r2SCAN gives AlGa3N3Sb [Cm] a mean distance from the Sb site to its 4 nearest neighbours of 2.644 Å.